Calculated properties

1. hexagonal Ti2VB4C (space group P6_3/mmc): r2SCAN volume 8.6 Å³/atom
2. tetragonal KVFeAs2 (space group I-4m2): r2SCAN (remark: the magnetic order is undecided) largest atomic moment 3.09 μB, magnetisation 0.21 T, size of the spin polarisation at Fermi level 100 %
3. GaBNP (space group P3m1), +3% biaxial strain in the (0001) plane: PBEsol shear modulus (Hill average) 109.9 GPa, Young's modulus (Hill average) 258.8 GPa, elastic constant C11 288.9 GPa, elastic constant C12 43.94 GPa, elastic constant C13 37.44 GPa
4. rhombohedral TlBa2SbO6 (space group R-3): HSE06 computed least direct gap 1.52 eV